First-principles data

| crystal | space group | method | result |
|---|---|---|---|
| tetragonal ThZr3Te | I4/mmm, no. 139 | r2SCAN+rVV10 | volume of the unit cell (20 atoms) 507.8 Å³; volume per atom 25.39 Å³ |
| tetragonal SrCa2SnO | P4/mmm, no. 123 | vdW-DF-cx | unit cell volume 117.8 Å³; number of atoms in the cell 5 |
| monoclinic La2CoGeO6 | P21/c, no. 14 | r2SCAN+U | unit-cell volume 239.6 Å³; number of formula units Z 2; volume per atom 11.98 Å³ |
| orthorhombic FeCoNi3 | Cmcm, no. 63 | GGA-PBEsol | volume of the unit cell 211.0 Å³; number of atoms in the cell 20; volume per atom 10.55 Å³ |
| cubic Cs2CrF6 | Fm-3m, no. 225 | BLYP | cell volume 775.1 Å³; number of atoms in the cell 36 |
| rhombohedral Cd4ZnS4Se | R3m, no. 160 | r²SCAN | unit cell volume (hexagonal axes, 30 atoms) 746.9 Å³ |
| triclinic C2H6N10O2 | P-1, no. 2 | rVV10 | unit cell volume (Z = 1) 175.9 Å³; volume per atom 8.793 Å³ |
| orthorhombic BaPd6Au6 | Immm, no. 71 | r²SCAN | unit cell volume (Z = 2) 474.0 Å³ |
| Bi3SbTe6 | R3m | GFN1-xTB (tight binding) | cell volume V (hexagonal axes) 905.4 Å³; number of formula units Z 3 |
| orthorhombic W5Pt | Cmmm, no. 65 | PET-OMat-S (machine-learned potential) | volume of the conventional unit cell 193.0 Å³; number of atoms in the cell 12; volume per atom 16.08 Å³ |
| tetragonal MgCrRh4Ga2 | P4/mmm, no. 123 | r²SCAN | unit cell volume (8 atoms) 109.6 Å³ |
| orthorhombic TiTaO4 | Cmmm, no. 65 | r2SCAN+U | volume of the unit cell 137.5 Å³; number of formula units Z 2 |
| orthorhombic Rh6NiAl5 | Cmmm, no. 65 | SevenNet-l3i5 (machine-learned potential) | unit cell volume 323.8 Å³; number of atoms in the cell 24 |
| tetragonal MgNbPt2 | P4/mmm, no. 123 | GGA-PBEsol | cell volume V (4 atoms) 62.34 Å³ |
| tetragonal BaNiS2 | P4/nmm, no. 129 | r2SCAN+rVV10 | cell volume V (8 atoms) 175.2 Å³ |
| orthorhombic CoSn | Cmcm, no. 63 | HSE06 | unit-cell volume 131.3 Å³; number of atoms in the cell 8 |